| Crystal | Space group | Method | Result |
|---|---|---|---|
| MgInSn2 | P4/mmm | DFT-r2SCAN | η_Q(Sn) 0.00 |
| YCuAu4Zn2 | R-3m | DFT-r2SCAN | η_Q(Y) 0.00; electric field gradient (EFG) V_zz at copper nuclei 0.77 ×10²¹ V/m²; η_Q(Cu) 0.00; absolute value of eQV_zz/h at the copper nucleus 4.08 MHz; highest Cu NQR frequency 2.04 MHz |
| Ti2CoNiIr2Ga2 | P-4m2 | DFT-r2SCAN | η_Q(Ga) 0.83; absolute value of eQV_zz/h at the gallium nucleus 0.986 MHz; highest Ga NQR frequency 0.546 MHz |
| BaCu3P3 | Pm-3n | DFT-r2SCAN | η_Q(P) 0.00 |
| Hf2Ir | I4/mcm | DFT-r2SCAN | η_Q(Hf) 0.80; highest Hf NQR frequency 371 MHz |
| Ni2PdS4 | Fd-3m | DFT-r2SCAN | η_Q(S) 0.00; absolute value of eQV_zz/h at the sulfur nucleus 2.72 MHz; highest S NQR frequency 1.36 MHz |
| Rb4NaZn3F12 | Im-3m | DFT-r2SCAN | η_Q(Zn) 0.00; absolute value of eQV_zz/h at the zinc nucleus 8.50 MHz; highest Zn NQR frequency 2.55 MHz |
| Hf2NbPt | P4/mmm | DFT-r2SCAN | η_Q(Hf) 0.00; highest Hf NQR frequency 119 MHz; electric field gradient (EFG) V_zz at niobium nuclei 9.11 ×10²¹ V/m²; η_Q(Nb) 0.00 |
| vanadium aluminum carbide (V2AlC) | R-3m | DFT-r2SCAN | η_Q(C) 0.00 |
| La4Ir2Ag | R-3m | r2SCAN+rVV10 | η_Q(Ag) 0.00 |
| RhIrPt | P3m1 | DFT-r2SCAN | η_Q(Rh) 0.00 |
| Pt5AuSi | P4/mmm | DFT-r2SCAN | η_Q(Si) 0.00 |